Computed values

GeN in Cmc2₁, orthorhombic by r2SCAN → volume of the conventional unit cell (Z = 8) 237.8 Å³, volume per atom 14.86 Å³
MgScAu₂ intermetallic in P6₃/mmc, hexagonal by PBEsol → volume of the conventional unit cell 151.2 Å³, number of atoms in the cell 8, volume per atom 18.89 Å³
Tl6WO12 in R-3 by PET-OMat-S (machine-learned potential) → volume of the conventional unit cell (hexagonal axes) 814.4 Å³, number of atoms in the cell 57
CaMg₂PBi in P3m1, trigonal by PET-OMAD-S+D3(BJ) (machine-learned potential) → volume of the conventional unit cell (5 atoms) 119.6 Å³
strontium indium gallium oxide Sr₂InGaO₅ in Ima2, orthorhombic by HSEsol → volume of the conventional unit cell 510.5 Å³, number of formula units Z 4
monteponite (CdO) by PBE+U → volume of the conventional unit cell 109.0 Å³, number of formula units Z 4
WFe₃ intermetallic in Pm3̄m, cubic by LDA (remark: doubtful) → volume of the conventional unit cell (4 atoms) 44.27 Å³
ordered AgZnIn₀.₅Ga₀.₅ in Pm, monoclinic by PBEsol → volume of the conventional unit cell (6 atoms) 103.3 Å³
LaInAlSn intermetallic in Pmmm, orthorhombic by r2SCAN → volume of the conventional unit cell (4 atoms) 102.5 Å³
Mn₃AuZn₂ intermetallic in Cmmm, orthorhombic by PBEsol → volume of the conventional unit cell 166.0 Å³, number of formula units Z 2
orthorhombic ZrCaO₃ in Pnma, orthorhombic by r2SCAN → volume of the conventional unit cell (Z = 4) 258.0 Å³
LiFePb2O6 in I4/m by MACE-MPA-0 (machine-learned potential) → volume of the conventional unit cell (20 atoms) 238.7 Å³
Hg2Nb2O7 in P41212 by r2SCAN → volume of the conventional unit cell (Z = 4) 576.8 Å³
ErPt in Pnma by r2SCAN → volume of the conventional unit cell 169.4 Å³, number of atoms in the cell 8
barium tin oxide BaSn₂O₅ in C2/m, monoclinic by PET-OMat-S (machine-learned potential) → volume of the conventional unit cell (Z = 6) 747.8 Å³, volume per atom 15.58 Å³
Li₂Si₄O₉ in Pmc2₁, orthorhombic by r²SCAN+rVV10 → volume of the conventional unit cell (60 atoms) 724.8 Å³, volume per atom 12.08 Å³
magnesium iridium germanide MgIr₂Ge in Cmcm, orthorhombic by r2SCAN → volume of the conventional unit cell (16 atoms) 237.9 Å³
lithium yttrium zirconium oxide LiYZr₁₁O₂₃ in P1, triclinic by r2SCAN → volume of the conventional unit cell 433.8 Å³, number of formula units Z 1
cobalt silver arsenide Co₂Ag₂As in Cccm, orthorhombic by PBE → volume of the conventional unit cell 300.2 Å³, number of formula units Z 4, volume per atom 15.01 Å³
Pb₄Te₄SeS in P2/m, monoclinic by rVV10 → volume of the conventional unit cell 328.3 Å³, number of formula units Z 1
Cd2SeS in I-42d by r²SCAN+rVV10 → volume of the conventional unit cell 426.4 Å³, number of formula units Z 4, volume per atom 26.65 Å³
Y₂Pt₃In₅ intermetallic in Cmc2₁, orthorhombic by r2SCAN → volume of the conventional unit cell 860.4 Å³, number of atoms in the cell 40
calcium technetium carbide CaTc₂C₂ in Fddd, orthorhombic by r2SCAN → volume of the conventional unit cell 548.0 Å³, number of atoms in the cell 40, volume per atom 13.70 Å³
calcium scandium telluride CaSc₂Te₄ in Cmcm, orthorhombic by r²SCAN+rVV10 → volume of the conventional unit cell (Z = 4) 828.8 Å³, volume per atom 29.60 Å³
C40 TaSi₂ by PET-OMat (a learned potential that was trained on PBE), at its own relaxed structure and not DFT's → volume of the conventional unit cell 132.3 Å³, number of atoms in the cell 9
Pd6Cu in C2/m by MACE-MPA-0 (machine-learned potential) → volume of the conventional unit cell 210.8 Å³, number of formula units Z 2
lead manganese niobium oxide Pb₂MnNbO₆ in Cm, monoclinic by r²SCAN+rVV10 → volume of the conventional unit cell (20 atoms) 256.8 Å³
scandium selenide ScSe₂ in P1̄, triclinic by r2SCAN → volume of the conventional unit cell 146.8 Å³, number of formula units Z 2
A15 AlMo₃ by PBE → volume of the conventional unit cell (8 atoms) 122.5 Å³
Mg₄B₃H₄O₆F in P2₁/c, monoclinic by r²SCAN+rVV10 → volume of the conventional unit cell (72 atoms) 634.3 Å³, volume per atom 8.810 Å³
rubidium gallium bromide RbGaBr₃ in C2/m, monoclinic by PBEsol → volume of the conventional unit cell 720.2 Å³, number of atoms in the cell 20
CrVO4-type InPO₄ by CHGNet 0.3.0 (machine-learned potential) → volume of the conventional unit cell (24 atoms) 303.7 Å³